r2SCAN, harmonic gives cubic perovskite BaNbO3 [Pm-3m] a first phonon band gap edge ratio from r2SCAN (upper/lower, 1 when there is no gap) of 1.03, a zero-point energy (r2SCAN) of 57.3 meV per atom, a vibrational contribution to the entropy at 298 K using the r²SCAN functional of 109.0 J/(mol K) and a r2SCAN octahedral tilt mode frequency (negative if imaginary) of 171 cm^-1.
r2SCAN+rVV10, harmonic gives HfTe [P4/nmm] a first phonon band gap edge ratio from r2SCAN (upper/lower, 1 when there is no gap) of 1, a zero-point energy (r2SCAN) of 21.9 meV per atom and a vibrational contribution to the entropy at 298 K using the r²SCAN functional of 82.0 J/(mol K).
r2SCAN, harmonic predicts that tungsten trioxide (WO3) [I23] has a first phonon band gap edge ratio from r2SCAN (upper/lower, 1 when there is no gap) of 1.47, a zero-point energy (r2SCAN) of 75.2 meV per atom and a vibrational contribution to the entropy at 298 K using the r²SCAN functional of 75.2 J/(mol K). When WO3 (P21/c) is measured, the standard entropy is 75.9 J/(mol K) (298 K).
r2SCAN, harmonic gives Li5Zr3S8 [R-3m] a first phonon band gap edge ratio from r2SCAN (upper/lower, 1 when there is no gap) of 1, a zero-point energy (r2SCAN) of 40.2 meV per atom and a vibrational contribution to the entropy at 298 K using the r²SCAN functional of 434 J/(mol K).
r2SCAN, harmonic gives rock-salt HfN [Fm-3m] a first phonon band gap edge ratio from r2SCAN (upper/lower, 1 when there is no gap) of 2.71, a zero-point energy (r2SCAN) of 58.2 meV per atom and a vibrational contribution to the entropy at 298 K using the r²SCAN functional of 46.4 J/(mol K). Experiment gives it a standard entropy of 45.66 J/(mol K) (298 K).
r2SCAN, harmonic predicts that Ti5Si2N3 [R-3m] (element: Si) has a first phonon band gap edge ratio from r2SCAN (upper/lower, 1 when there is no gap) of 1.02, a zero-point energy (r2SCAN) of 66.0 meV per atom, a vibrational contribution to the entropy at 298 K using the r²SCAN functional of 174 J/(mol K), an average vibrational frequency of Si (r2SCAN) of 249 cm^-1, a r²SCAN average force constant of silicon of 122 N/m and an RMS displacement of Si along one axis at 0 K (r2SCAN) of 0.0541 angstrom.
r2SCAN+rVV10, harmonic predicts that sodium pertechnetate (NaTcO4) [P21/c] has a first phonon band gap edge ratio from r2SCAN (upper/lower, 1 when there is no gap) of 1.03, a zero-point energy (r2SCAN) of 69.3 meV per atom and a vibrational contribution to the entropy at 298 K using the r²SCAN functional of 146.4 J/(mol K).
r2SCAN, harmonic predicts that InHfScN [P-6m2] has a first phonon band gap edge ratio from r2SCAN (upper/lower, 1 when there is no gap) of 1.07, a zero-point energy (r2SCAN) of 45.9 meV per atom and a vibrational contribution to the entropy at 298 K using the r²SCAN functional of 110.8 J/(mol K).
r2SCAN+rVV10, harmonic gives Ga3OCl5 [P-1] a first phonon band gap edge ratio from r2SCAN (upper/lower, 1 when there is no gap) of 1.07, a zero-point energy (r2SCAN) of 37.2 meV per atom and a vibrational contribution to the entropy at 298 K using the r²SCAN functional of 333.0 J/(mol K).
harmonic phonons (r2SCAN+rVV10, with PBEsol+U's Born charges) predicts that FeBa2O3I [P4/nmm] has a first phonon band gap edge ratio from r2SCAN (upper/lower, 1 when there is no gap) of 1.18, a zero-point energy (r2SCAN) of 40.9 meV per atom, a vibrational contribution to the entropy at 298 K using the r²SCAN functional of 213.5 J/(mol K) and a C_V(298 K) from r2SCAN harmonic phonons of 155.4 J/(mol K).
r2SCAN, harmonic predicts that Ca3Pd2Zn9 [Immm] has a first phonon band gap edge ratio from r2SCAN (upper/lower, 1 when there is no gap) of 1, a zero-point energy (r2SCAN) of 25.0 meV per atom and a vibrational contribution to the entropy at 298 K using the r²SCAN functional of 536 J/(mol K).
harmonic phonons (r2SCAN+rVV10, with PBEsol+U's Born charges) gives Ga4MnZnS8 [P-4] a first phonon band gap edge ratio from r2SCAN (upper/lower, 1 when there is no gap) of 1.23, a zero-point energy (r2SCAN) of 42.4 meV per atom, a vibrational contribution to the entropy at 298 K using the r²SCAN functional of 393 J/(mol K) and a C_V(298 K) from r2SCAN harmonic phonons of 309 J/(mol K).
r2SCAN, harmonic predicts that PdAs2 [Pnnm] has a first phonon band gap edge ratio from r2SCAN (upper/lower, 1 when there is no gap) of 1, a zero-point energy (r2SCAN) of 33.2 meV per atom and a vibrational contribution to the entropy at 298 K using the r²SCAN functional of 93.6 J/(mol K).
r2SCAN, harmonic predicts that AlGa4Cu3V12N4 [R3] has a first phonon band gap edge ratio from r2SCAN (upper/lower, 1 when there is no gap) of 1.06, a zero-point energy (r2SCAN) of 55.0 meV per atom and a vibrational contribution to the entropy at 298 K using the r²SCAN functional of 506 J/(mol K).
r2SCAN, harmonic gives BaMg11Al [C2/m] a first phonon band gap edge ratio from r2SCAN (upper/lower, 1 when there is no gap) of 1, a zero-point energy (r2SCAN) of 31.8 meV per atom and a vibrational contribution to the entropy at 298 K using the r²SCAN functional of 421 J/(mol K).
r2SCAN, harmonic gives AgIr2HfMg2 [P4/mmm] a first phonon band gap edge ratio from r2SCAN (upper/lower, 1 when there is no gap) of 1, a zero-point energy (r2SCAN) of 30.0 meV per atom and a vibrational contribution to the entropy at 298 K using the r²SCAN functional of 210.6 J/(mol K).
r2SCAN, harmonic predicts that Al2YSi2 [P-3m1] has a first phonon band gap edge ratio from r2SCAN (upper/lower, 1 when there is no gap) of 1.21, a zero-point energy (r2SCAN) of 45.3 meV per atom and a vibrational contribution to the entropy at 298 K using the r²SCAN functional of 126.0 J/(mol K).
r2SCAN, harmonic predicts that Ga2La [P6/mmm] (element: Ga) has a first phonon band gap edge ratio from r2SCAN (upper/lower, 1 when there is no gap) of 1, a zero-point energy (r2SCAN) of 23.8 meV per atom, a vibrational contribution to the entropy at 298 K using the r²SCAN functional of 120.6 J/(mol K), an average vibrational frequency of Ga (r2SCAN) of 143 cm^-1, a r²SCAN average force constant of gallium of 103 N/m and an RMS displacement of Ga along one axis at 0 K (r2SCAN) of 0.0469 angstrom.
r2SCAN, harmonic predicts that SrRaGe [Pnma] has a first phonon band gap edge ratio from r2SCAN (upper/lower, 1 when there is no gap) of 1, a zero-point energy (r2SCAN) of 15.6 meV per atom and a vibrational contribution to the entropy at 298 K using the r²SCAN functional of 151.5 J/(mol K).
r2SCAN, harmonic gives InCsSi7Te12 [P1] a first phonon band gap edge ratio from r2SCAN (upper/lower, 1 when there is no gap) of 1.14, a zero-point energy (r2SCAN) of 31.5 meV per atom and a vibrational contribution to the entropy at 298 K using the r²SCAN functional of 886 J/(mol K).
r2SCAN, harmonic gives thallium monoselenide (TlSe) [I4/mmm] a first phonon band gap edge ratio from r2SCAN (upper/lower, 1 when there is no gap) of 1, a zero-point energy (r2SCAN) of 14.2 meV per atom and a vibrational contribution to the entropy at 298 K using the r²SCAN functional of 105.8 J/(mol K). When TlSe (α, I4/mcm) is measured, the standard entropy is 103 J/(mol K) (298.15 K, weighted average of two third-law values).
r2SCAN, harmonic gives spinel-type lithium molybdate (Li2MoO4) a first phonon band gap edge ratio from r2SCAN (upper/lower, 1 when there is no gap) of 1.12, a zero-point energy (r2SCAN) of 70.8 meV per atom and a vibrational contribution to the entropy at 298 K using the r²SCAN functional of 130.2 J/(mol K). Experiment gives Li2MoO4 (R-3) a standard entropy of 30 cal/(mol K) (298 K).
r2SCAN, harmonic predicts that CdBaS2 [Pnma] has a first phonon band gap edge ratio from r2SCAN (upper/lower, 1 when there is no gap) of 1, a zero-point energy (r2SCAN) of 27.2 meV per atom and a vibrational contribution to the entropy at 298 K using the r²SCAN functional of 154.8 J/(mol K).
harmonic phonons (r2SCAN, with PBEsol+U's Born charges) predicts that FeMgYSrO6 [Pc] has a first phonon band gap edge ratio from r2SCAN (upper/lower, 1 when there is no gap) of 1.04, a zero-point energy (r2SCAN) of 65.6 meV per atom, a vibrational contribution to the entropy at 298 K using the r²SCAN functional of 185 J/(mol K), a C_V(298 K) from r2SCAN harmonic phonons of 193 J/(mol K) and a volumetric heat capacity at 298 K in the harmonic approximation (r2SCAN) of 2.88 MJ/(m³·K).